Computed values

r2SCAN + SOC gives NaCaPaO4 (space group Imma) a spin splitting of the valence band of 0.00 meV, a spin-splitting parameter α of the valence band of 0.00 eV Å, a spin-orbit-induced spin splitting in the conduction band of 0.00 meV and a spin-splitting parameter α of the conduction band of 0.00 eV Å.
r2SCAN + SOC predicts that KBiCl4 (space group C2/c) has a spin splitting of the valence band of 0.00 meV, a spin-splitting parameter α of the valence band of 0.00 eV Å, a spin-orbit-induced spin splitting in the conduction band of 0.00 meV and a spin-splitting parameter α of the conduction band of 0.00 eV Å.
r2SCAN + SOC predicts that B20 RuGe (space group P213) has a spin splitting of the valence band of 68 meV and a spin-orbit-induced spin splitting in the conduction band of 72 meV.
r2SCAN + SOC predicts that Si2As2O7 (space group P-1) has a spin splitting of the valence band of 0.00 meV, a spin-splitting parameter α of the valence band of 0.00 eV Å, a spin-orbit-induced spin splitting in the conduction band of 0.00 meV and a spin-splitting parameter α of the conduction band of 0.00 eV Å.
r2SCAN + SOC gives C8H16BaN4O9S2 (space group P-1) a spin splitting of the valence band of 0.00 meV, a spin-splitting parameter α of the valence band of 0.00 eV Å, a spin-orbit-induced spin splitting in the conduction band of 0.00 meV and a spin-splitting parameter α of the conduction band of 0.00 eV Å.
r2SCAN + SOC gives Ca8AuSb5 (space group I-4) a spin splitting of the valence band of 0.00 meV, a spin-splitting parameter α of the valence band of 0.07 eV Å and a spin-orbit-induced spin splitting in the conduction band of 350 meV.
r2SCAN + SOC gives C14H17N3O3 (space group P-1) a spin splitting of the valence band of 0.00 meV, a spin-splitting parameter α of the valence band of 0.00 eV Å, a spin-orbit-induced spin splitting in the conduction band of 0.00 meV and a spin-splitting parameter α of the conduction band of 0.00 eV Å.
r2SCAN + SOC gives LaThTaN4 (space group I4mm) a spin splitting of the valence band of 16 meV, a spin-orbit-induced spin splitting in the conduction band of 0.00 meV and a spin-splitting parameter α of the conduction band of 0.24 eV Å.
r2SCAN + SOC gives K2AgAsO4 (space group I-4) a spin splitting of the valence band of 13 meV, a spin-splitting parameter α of the valence band of 0.06 eV Å and a spin-orbit-induced spin splitting in the conduction band of 0.00 meV.
r2SCAN + SOC gives NH4PbI3 (space group Pnma) a spin splitting of the valence band of 0.00 meV, a spin-splitting parameter α of the valence band of 0.00 eV Å, a spin-orbit-induced spin splitting in the conduction band of 0.00 meV and a spin-splitting parameter α of the conduction band of 0.00 eV Å.
r2SCAN + SOC gives C3H5AgOS2 (space group P2_1/c) a spin splitting of the valence band of 0.00 meV, a spin-splitting parameter α of the valence band of 0.00 eV Å, a spin-orbit-induced spin splitting in the conduction band of 0.00 meV and a spin-splitting parameter α of the conduction band of 0.00 eV Å.
r2SCAN + SOC gives Ag2SnF6 (space group P2_1/c) a spin splitting of the valence band of 0.00 meV, a spin-splitting parameter α of the valence band of 0.00 eV Å, a spin-orbit-induced spin splitting in the conduction band of 0.00 meV and a spin-splitting parameter α of the conduction band of 0.00 eV Å.
r2SCAN + SOC gives Sr3ScP3 (space group Pnma) a spin splitting of the valence band of 0.00 meV, a spin-splitting parameter α of the valence band of 0.00 eV Å, a spin-orbit-induced spin splitting in the conduction band of 0.00 meV and a spin-splitting parameter α of the conduction band of 0.00 eV Å.
r2SCAN + SOC gives CsSnH (space group P2_1/m) a spin splitting of the valence band of 0.00 meV, a spin-splitting parameter α of the valence band of 0.00 eV Å, a spin-orbit-induced spin splitting in the conduction band of 0.00 meV and a spin-splitting parameter α of the conduction band of 0.00 eV Å.
r2SCAN + SOC predicts that Ca5Al2Si2N8 (space group Pbcn) has a spin splitting of the valence band of 0.00 meV, a spin-splitting parameter α of the valence band of 0.00 eV Å, a spin-orbit-induced spin splitting in the conduction band of 0.00 meV and a spin-splitting parameter α of the conduction band of 0.00 eV Å.
r2SCAN + SOC gives Na2TlInF6 (space group R3) a spin splitting of the valence band of 3 meV, a spin-orbit-induced spin splitting in the conduction band of 4 meV and a spin-splitting parameter α of the conduction band of 0.14 eV Å.